compound  symmetry  method  result
Sn₅C₆Te₃  P3m1, No. 156  r2SCAN+rVV10  volume of the conventional unit cell 332.1 Å³; number of formula units Z 1; volume per atom 23.72 Å³
InGaTe2  P2/m  r2SCAN+rVV10  conventional cell volume (8 atoms) 273.1 Å³
ceria (cerium(IV) oxide)  Fm3̄m, No. 225  GGA-PBEsol  unit cell volume (Z = 4) 157.3 Å³
ZrCoSi  Cmcm  SevenNet-l3i5 (machine-learned potential)  unit cell volume (12 atoms) 179.0 Å³
YIn₂Si₂  I4/mmm, No. 139  MS1  volume of the conventional unit cell 225.5 Å³; number of formula units Z 2
TaGe  Cmmm, No. 65  mBEEF  unit-cell volume (Z = 2) 73.32 Å³; volume per atom 18.33 Å³
VTi₂C₂Si  P6̄m2, No. 187  PET-MAD-S 1.6 (machine-learned potential)  unit cell volume (Z = 2) 137.6 Å³
In5P2As3  C2  PET-MAD-S 1.6 (machine-learned potential)  cell volume 546.0 Å³; number of formula units Z 2; volume per atom 27.30 Å³
SnCuO₂  P4mm, No. 99  PBE+D3(BJ)  volume of the conventional unit cell 59.95 Å³; number of atoms in the cell 4; volume per atom 14.99 Å³
SnHfSe₄  C2/m, No. 12  r2SCAN+rVV10  unit cell volume (12 atoms) 316.0 Å³
calcium magnesium nitride  P3̄m1, No. 164  WC  cell volume (Z = 1) 66.04 Å³; volume per atom 13.21 Å³
Rb₂RhC₂O₆  C2/m, No. 12  r²SCAN  volume of the unit cell 345.4 Å³; number of atoms in the cell 22